DFT results

PBEsol predicts that CrB-type NbB (Cmcm, #63) (+1.5% equibiaxial strain in (001)) has an electronic density of states near the Fermi level (within about 0.2 eV) of 0.255 states/eV per atom, a Fermi velocity averaged over the Fermi surface of 5.734 10⁵ m/s, a strain-induced change in total energy of 8.773 meV atom⁻¹ and an average in-plane normal stress (+ tensile, − compressive) of 8.290 GPa.
r2SCAN predicts that monoclinic Na2MnPuS4 (P2/m, #10) has an E_hull of 28 meV atom⁻¹, an energy of cohesion of 4.08 eV/atom, a crystallographic density D_x of 4.61 g/cm³ and a ΔH_f (incl. SOC) of -1.534 eV/atom.
r2SCAN predicts that Y6Cu5 (Immm) has an ε_1 at 633 nm of -4.3 and an absorptive part ε_2 of the complex permittivity for 633 nm light of 8.5.
r2SCAN gives LaAgZnIn (F-43m) an intensity reflection coefficient at 450 nm of 48 %, an intensity reflection coefficient at 550 nm of 58 %, an intensity reflection coefficient at 633 nm of 68 % and an intensity reflection coefficient at 650 nm of 68 %.
r²SCAN shifted to the HSE06 gap predicts that trigonal SrRuTaO6 (P312, #149) has a static index of refraction (electronic only) of 2.15, a high-frequency dielectric constant of 4.61, a refractive index at 589 nm of 2.26, a long-wavelength refractive-index anisotropy of 0.210, a double refraction for 589 nm light of 0.272 and an Abbe no. of 11.
r²SCAN+rVV10 predicts that Ag2MgAlTe4 (I-4) has an Al quadrupolar coupling constant C_Q (absolute value) of 0.338 MHz, a maximum aluminum nuclear quadrupole resonance (NQR) frequency of 0.101 MHz, an electric field gradient V_zz at Te of 14.3 ×10²¹ V/m² and a tellurium electric field gradient (EFG) asymmetry parameter of 0.80.
r²SCAN+rVV10 shifted to the HSE06 gap predicts that monoclinic NaTlRuCl6 (C2, #5) has a static index of refraction (electronic only) of 2.14, a high-frequency dielectric constant of 4.58, a refractive index at 589 nm of 2.31, a long-wavelength refractive-index anisotropy of 0.096, a double refraction for 589 nm light of 0.257 and a photon energy at which the direct absorption coefficient reaches 1 μm⁻¹ of 1.64 eV.
r2SCAN gives orthorhombic RbAsH2 (Pmmn, #59) an electric field gradient V_zz at Rb of 1.33 ×10²¹ V/m², a rubidium electric field gradient (EFG) asymmetry parameter of 0.57, a Rb quadrupolar coupling constant C_Q (absolute value) of 4.28 MHz, a maximum rubidium nuclear quadrupole resonance (NQR) frequency of 2.25 MHz, an electric field gradient V_zz at As of -32.3 ×10²¹ V/m² and an arsenic electric field gradient (EFG) asymmetry parameter of 0.62.
r2SCAN predicts that orthorhombic BaP2O6 (P212121, #19) has a C11 of 133 GPa, a C12 of 32.3 GPa, a C13 of 25.3 GPa, a C22 of 76.3 GPa, a C23 of 22.8 GPa and a C33 of 83.5 GPa.
r2SCAN gives Ti3RhAl2N (Fd-3m) an electric field gradient V_zz at Al of 0.31 ×10²¹ V/m², an aluminum electric field gradient (EFG) asymmetry parameter of 0.00, an Al quadrupolar coupling constant C_Q (absolute value) of 1.10 MHz, a maximum aluminum nuclear quadrupole resonance (NQR) frequency of 0.331 MHz, an electric field gradient V_zz at N of -0.44 ×10²¹ V/m² and a nitrogen electric field gradient (EFG) asymmetry parameter of 0.00.
PBEsol predicts that hexagonal ordered LiBaSb0.5As0.5 (P-6m2, #187) has a Debye temperature Θ_D from the average sound velocity of 254.5 K.
PBEsol predicts that monoclinic YNbSe4 (C2/c, #15) (+2.25% equibiaxial strain in (100)) has an electronic density of states near the Fermi level (within about 0.4 eV) of 0.148 states/eV per atom, a strain-induced change in total energy of 8.066 meV atom⁻¹ and an average in-plane normal stress (+ tensile, − compressive) of 2.464 GPa.
HSEsol gives rhombohedral Y2SiS (R-3m, #166) a Debye temperature Θ_D from the average sound velocity of 384.1 K.
r²SCAN+rVV10 predicts that monoclinic Ba3In2As4 (C2/c, #15) has a square root of the a-axis mean-square displacement of As at 298 K of 0.105 angstrom, a square root of the b-axis mean-square displacement of As at 298 K of 0.096 angstrom and a root mean square atomic displacement (As, ∥ c, 298 K) of 0.119 angstrom.
r²SCAN+rVV10 predicts that amorphous Al47Si21Hf19Ti13 oxide (remark: a learned potential made the glass; this method failed its lab check; its conductivities tend to be low) has an Allen–Feldman thermal conductivity κ_AF at 300 K of 0.935 W m⁻¹ K⁻¹ and a 300 K thermal diffusivity of 0.403 mm²/s.
r²SCAN+rVV10 gives monoclinic PaBrCl3 (C2/m, #12) a distance between the nearest protactinium and chlorine atoms of 2.68 angstrom and a distance between the nearest protactinium and bromine atoms of 2.82 angstrom.
r²SCAN + spin-orbit coupling predicts that RaGaAtO6 (P312) has a SOC-induced valence-band spin splitting of 120 meV and a conduction-band spin splitting of 0.00 meV.
r2SCAN predicts that Mg4Ir8Al3Si (Pm-3m) (remark: doubtful) has an electronic density of states near the Fermi level (within about 0.4 eV) of 0.229 states/eV per atom.
r2SCAN gives orthorhombic ScMn5Al7 (Imm2, #44) a C11 of 186 GPa, a C12 of 42.4 GPa, a C13 of 17.4 GPa, a C22 of 204 GPa, a C23 of 28.1 GPa and a C33 of 234 GPa.
r²SCAN+rVV10 with HSE06 band edges predicts that the P63/mmc WSe2(0001)/P-3m1 Tm2O2S(0001) heterojunction (remark: 4f levels left out) has a ΔE_v (WSe2 relative to Tm2O2S) of 0.809 eV and a ΔE_c (WSe2 relative to Tm2O2S) of -1.91 eV.
PBEsol gives orthorhombic ordered TbGe0.5Si0.5H (Amm2, #38) a modulus of rigidity of 64 GPa and an E of 156 GPa.
r²SCAN+rVV10 predicts that TlInPaCl6 (P-31c) has a saturation magnetization of 0.038 T.
r²SCAN+rVV10 predicts that Pt(111) on AlF3(01−12) (rhombohedral trifluoride structure) has an interfacial distance of 2.36 angstrom.
r²SCAN + spin-orbit coupling gives Fe6IrGe (P4/mmm) a spin magnetization μ₀M of 2.03 T.
r²SCAN+rVV10 predicts that the 121Sb Mössbauer spectrum of Ba2SbAs (Cm) has a δ(Sb) relative to InSb of 0.65 mm/s, a quadrupolar coupling constant at the Sb nucleus of -19.28 mm/s, an electric field gradient V_zz at Sb of 44.0 ×10²¹ V/m² and an antimony electric field gradient (EFG) asymmetry parameter of 0.01.
r²SCAN+U predicts that tetragonal Y2MnO4(AsO4) (I-4m2, #119) (for T = 600 K) has a κ_L ∥ a (within one 100 nm grain) of 3.5 W m⁻¹ K⁻¹, a grain-interior phonon thermal conductivity parallel to b at 100 nm grain size of 3.5 W m⁻¹ K⁻¹ and a single-grain lattice thermal conductivity κ_l (c axis, 100 nm grain) of 5.4 W m⁻¹ K⁻¹.
r2SCAN gives trigonal In2Te(01-12) surface (P-3m1, #164) a γ_surf of 0.28 J/m².
r²SCAN+rVV10 gives GaSe (P-6m2) a root-mean-square displacement of Ga along one axis at 298 K of 0.107 angstrom and a root-mean-square displacement of Se along one axis at 298 K of 0.103 angstrom.
r²SCAN+rVV10 predicts that monoclinic K2PbBi2 (C2/m, #12) has a net magnetic moment μ of 0.00 μB/atom.
r2SCAN gives rhombohedral Sc4IrPd2Ag (R-3m, #166) (remark: metallic, and in good metals electrons carry most of the heat) a bulk modulus divided by modulus of rigidity of 2.66, a longitudinal sound velocity of 4.77 km/s, a v_t of 2.39 km/s, a Debye velocity of 2.68 km/s, a Debye temperature θ_D of 304 K and a lower limit of lattice thermal conductivity of 0.77 W m⁻¹ K⁻¹.
r2SCAN gives tetragonal CeCu2Si2 (I4/mmm, #139) an incompressibility of 113 GPa. Experimentally, it has a bulk modulus of 110 GPa.
r²SCAN+rVV10 predicts that orthorhombic ordered La2Ge0.5Si0.5Se (Imma, #74) has an ε_2^inter(0.5 eV) of 23, an ε_2^inter(0.75 eV) of 16, an ε_2^inter(1 eV) of 14, an ε_2^inter(1.25 eV) of 12, an ε_2^inter(1.5 eV) of 12 and an ε_2^inter(2 eV) of 7.6.